{"compound": "amorphous GaSbTe (atomic ratio Ga:Sb:Te = 6:21:73)", "method": "a learned potential", "density [g/cm³]": 5.910, "number density of atoms [atoms/nm³]": 28.961, "average coordination number": 2.992}
{"compound": "monoclinic RuNbO4", "space_group": "C2/m, monoclinic", "system": "no spin", "method": "r²SCAN", "density [g/cm³]": 6.43, "cohesive energy Ec [eV/atom]": 6.04, "DOS at EF [per eV per atom]": 0.514}
{"compound": "monoclinic Cu4ZnCdGe2Te8", "space_group": "C2, monoclinic", "method": "GGA-PBEsol", "density [g/cm³]": 6.042, "average nearest-neighbour interatomic distance [Å]": 2.573, "length of lattice vector a [Å]": 8.542, "b lattice parameter [Å]": 12.04, "cell length c [Å]": 8.543, "conventional-cell β [°]": 90.02}
{"compound": "amorphous SbSeS (atomic ratio Sb:Se:S = 11:16:73)", "method": "r2SCAN+rVV10", "density [g/cm³]": 2.927, "bond length averaged over all bonds [Å]": 2.248}
{"compound": "monoclinic Nb16V15TeO80", "space_group": "Cm, monoclinic", "method": "GGA-PBEsol", "density [g/cm³]": 3.29, "ΔE vs. competing phases [meV/atom]": 14}
{"compound": "Ta12Ni11B10", "space_group": "P-6m2", "method": "revTPSS", "density [g/cm³]": 12.78, "DOS at EF [per eV per atom]": 0.47}
{"compound": "tetragonal LiTiPt2", "space_group": "I4/mmm, tetragonal", "method": "r²SCAN", "density [g/cm³]": 13.03, "ΔE vs. competing phases [meV/atom]": -40, "cohesive energy Ec [eV/atom]": 5.33, "DOS at EF [per eV per atom]": 0.35}
{"compound": "Be7H12F2", "space_group": "P32", "method": "r²SCAN", "density [g/cm³]": 1.08, "ΔE vs. competing phases [meV/atom]": 38, "cohesive energy Ec [eV/atom]": 3.22}
{"compound": "monoclinic ScAl4Bi4", "space_group": "P2/m, monoclinic", "system": "no spin", "method": "r2SCAN+rVV10", "density [g/cm³]": 7.00, "cohesive energy Ec [eV/atom]": 3.43, "DOS at EF [per eV per atom]": 0.238}
{"compound": "hexagonal Ta4CdC2", "space_group": "P6_3/mmc, hexagonal", "method": "r²SCAN", "density [g/cm³]": 13.81, "cohesive energy Ec [eV/atom]": 7.38, "DOS at EF [per eV per atom]": 0.294}
{"compound": "hexagonal NbNiOs", "space_group": "P6_3/mmc, hexagonal", "method": "r2SCAN+rVV10", "density [g/cm³]": 13.70, "ΔE vs. competing phases [meV/atom]": -67, "cohesive energy Ec [eV/atom]": 7.06, "DOS at EF [per eV per atom]": 0.40}
{"compound": "rutile palladium dioxide", "method": "r²SCAN", "density [g/cm³]": 7.16, "ΔE vs. competing phases [meV/atom]": 47, "cohesive energy Ec [eV/atom]": 3.66, "DOS at EF [per eV per atom]": 0.64, "experiment": "density 7.44 g/cm³ (rutile, powder, pycnometric)"}
{"compound": "amorphous Sn24.5Si5.6Zn4.9O65", "method": "r2SCAN+rVV10", "remark": "a learned potential made the glass", "density [g/cm³]": 5.799, "Young modulus [GPa]": 114.042, "average coordination number of the cations": 5.368, "bond length averaged over all bonds [Å]": 2.005, "E_form [eV/atom]": -1.909}
{"compound": "orthorhombic Ti2Mn2Sn", "space_group": "Cmmm, orthorhombic", "method": "r²SCAN", "density [g/cm³]": 6.24}
{"compound": "monoclinic Ba3AgTa2O9", "space_group": "C2/m, monoclinic", "method": "r²SCAN", "remark": "elastically unstable", "density [g/cm³]": 7.84}
{"compound": "monoclinic LaScN2", "space_group": "C2/m, monoclinic", "method": "r²SCAN", "density [g/cm³]": 5.86, "cohesive energy Ec [eV/atom]": 6.16}
{"compound": "tetragonal Ti2MoAu", "space_group": "P4/mmm, tetragonal", "method": "r²SCAN", "density [g/cm³]": 9.94, "ΔE vs. competing phases [meV/atom]": -34, "cohesive energy Ec [eV/atom]": 4.98, "DOS at EF [per eV per atom]": 0.79}
{"compound": "amorphous Ge24.7Ga6.1Ta3O66.2", "method": "r2SCAN+rVV10", "remark": "a learned potential made the glass", "density [g/cm³]": 4.22}
{"compound": "tetragonal Pb2CdSnTe4", "space_group": "P4/mmm, tetragonal", "system": "P4mm order with 57% unlike pairs", "method": "r²SCAN", "density [g/cm³]": 7.348, "average nearest-neighbour interatomic distance [Å]": 3.142}
{"compound": "ZnGeSiO5", "space_group": "Pnma", "method": "r²SCAN", "density [g/cm³]": 4.86, "ΔE vs. competing phases [meV/atom]": 67, "cohesive energy Ec [eV/atom]": 5.20}
{"compound": "amorphous Si–Sc–O–N (33.2 at.% Si, 1.7 at.% Sc, 57.3 at.% O and 7.8 at.% N)", "method": "a learned potential", "density [g/cm³]": 2.392, "number density of atoms [atoms/nm³]": 70.755, "average coordination number of the cations": 4.043}
{"compound": "orthorhombic AgInTeSe", "space_group": "I2_12_12_1, orthorhombic", "method": "r2SCAN+rVV10", "density [g/cm³]": 5.86, "ΔE vs. competing phases [meV/atom]": 11, "cohesive energy Ec [eV/atom]": 3.16}
{"compound": "Nb15AgB16", "space_group": "Cmm2", "method": "r²SCAN", "density [g/cm³]": 7.59, "ΔE vs. competing phases [meV/atom]": 105, "cohesive energy Ec [eV/atom]": 6.92, "DOS at EF [per eV per atom]": 0.31}
{"compound": "B3 beryllium sulfide", "method": "r²SCAN", "density [g/cm³]": 2.36, "ΔE vs. competing phases [meV/atom]": -1222, "cohesive energy Ec [eV/atom]": 4.60, "experiment": "density 2.36 g/cm³ (ZnS type), cohesive energy 200.8 kcal/mol, or 4.354 eV per atom (zincblende)"}